DFT results

When tetragonal ordered PbS₀.₂₅Te₀.₁₂₅Se₀.₆₂₅ (space group I4/mmm) is calculated with DFT-HSE06, the cell volume is 940.5 Å³ and the number of atoms in the cell is 32. We ran DFT-r2SCAN on cubic ZrZnCu₄ (space group F-43m) and found that its unit cell volume (24 atoms) is 325.4 Å³. When cubic Cd₃BeSe₄ (space group P-43m) is calculated with r2SCAN+rVV10, the volume of the conventional unit cell (8 atoms) is 200.9 Å³. When Ti2Pt2Ni2InAl (space group P-4m2) is calculated with DFT-PBEsol, the conventional cell volume is 115.6 Å³ and the number of formula units Z is 1. We ran SevenNet-0 (machine-learned potential) on trigonal Al₂B₆N₅P₃ (space group P3m1) and found that its unit cell volume (Z = 1) is 147.2 Å³. We ran r2SCAN+rVV10 on monoclinic LiGeVTe₃ (space group P2₁/m) and found that its cell volume V (12 atoms) is 303.7 Å³. When orthorhombic H₅NF₂ (space group Imm2) is calculated with PBEsol+D3(BJ), the unit cell volume (Z = 2) is 131.3 Å³ and the volume per atom is 8.204 Å³. We ran DFT-r2SCAN on monoclinic ordered Sn₀.₂₅Ge₀.₂₅Si₀.₅O₂ (space group C2) and found that its volume of the conventional unit cell (24 atoms) is 362.3 Å³. When orthorhombic InGaNSb (space group Pmn2₁) is calculated with DFT-r2SCAN, the unit-cell volume (Z = 2) is 169.7 Å³ and the volume per atom is 21.21 Å³. We ran DFT-r2SCAN on orthorhombic BaCuSn₂ (space group Cmcm) and found that its volume of the unit cell is 437.8 Å³ and its number of atoms in the cell is 16. We ran DFT-PBEsol on orthorhombic CoNiGeSi (space group Pmc2₁) and found that its unit cell volume is 97.98 Å³ and its number of atoms in the cell is 8. When K2PtCl6-type Rb₂TiCl₆ is calculated with r2SCAN+rVV10, the conventional cell volume is 955.1 Å³, the number of formula units Z is 4 and the volume per atom is 26.53 Å³. We ran EAM (force field) on orthorhombic AgCu₃ (space group Imma) and found that its volume of the conventional unit cell (Z = 4) is 212.1 Å³. When SnGeO4 (space group Cmmm) is calculated with PET-OMat-S (machine-learned potential), the conventional cell volume is 134.0 Å³ and the number of formula units Z is 2. We ran vdW-DF2 on orthorhombic Ag₈SiS₆ (space group Pna2₁) (remark: it relaxed far from the starting structure) and found that its unit-cell volume (Z = 4) is 1382 Å³ and its volume per atom is 23.04 Å³. We ran DFT-r2SCAN on BaSr3Se3Te (space group Immm) and found that its volume of the unit cell (16 atoms) is 549.6 Å³. We ran DFT-r2SCAN on trigonal Ag₃Be₈Ga₂AlO₁₄ (space group P-3m1) and found that its unit cell volume (Z = 1) is 247.2 Å³. We ran SevenNet-0 (machine-learned potential) on Y4O (space group C2/c) and found that its cell volume V (Z = 4) is 603.1 Å³. We ran DFT-r2SCAN on monoclinic BaHAsO₃ (space group P2₁/m) and found that its unit cell volume is 180.0 Å³ and its number of formula units Z is 2. We ran DFT-r2SCAN on monoclinic Cu₂CdSiTeSe₃ (space group Cm) and found that its conventional cell volume (16 atoms) is 379.0 Å³. We ran DFT (LDA) on hexagonal Ru₄CuAl₅ (space group P-6m2) and found that its volume of the unit cell (Z = 1) is 134.2 Å³. When MnIn2O4 (space group Fd-3m) is calculated with DFT-PBE, the cell volume is 759.4 Å³ and the number of atoms in the cell is 56. When tetragonal Tl₂CdZnF₆ (space group P4/mmm) is calculated with DFT-r2SCAN, the unit cell volume is 156.3 Å³ and the number of formula units Z is 1. When tetragonal ordered ZnSe₀.₄Te₀.₆ (space group I-4m2) is calculated with DFT (LDA), the unit-cell volume (20 atoms) is 512.4 Å³. We ran DFT-PBEsol on tetragonal URh₂Si₂ (space group I4/mmm) and found that its volume of the unit cell is 157.0 Å³ and its number of atoms in the cell is 10. We ran PET-OMAD-S (machine-learned potential) on orthorhombic TiGeO₄ (space group Cmmm) and found that its volume of the conventional unit cell is 118.7 Å³, its number of formula units Z is 2 and its volume per atom is 9.892 Å³. When monoclinic CoPtPdNi (space group P2/m) is calculated with EAM (force field), the unit cell volume (4 atoms) is 51.68 Å³ and the volume per atom is 12.92 Å³. We ran DFT-HSE06 on Mg4Mn4Si3Ge (space group I4mm) (remark: not the ground state; doubtful) and found that its volume of the unit cell is 435.6 Å³ and its number of formula units Z is 2. We ran r2SCAN+D4 on monoclinic NbNBr₂ (space group P2₁/m) and found that its conventional cell volume (8 atoms) is 226.6 Å³. We ran DFT-r2SCAN on orthorhombic Sr₂Au₃ (space group Cmcm) and found that its volume of the unit cell (20 atoms) is 547.7 Å³ and its volume per atom is 27.38 Å³. When orthorhombic GaO (space group Immm) is calculated with r2SCAN+D3(BJ), the unit cell volume is 106.0 Å³, the number of formula units Z is 4 and the volume per atom is 13.24 Å³. When monoclinic Rh₃Co₄Ag (space group Cm) is calculated with PET-OMat-S (machine-learned potential), the cell volume V is 209.1 Å³ and the number of atoms in the cell is 16.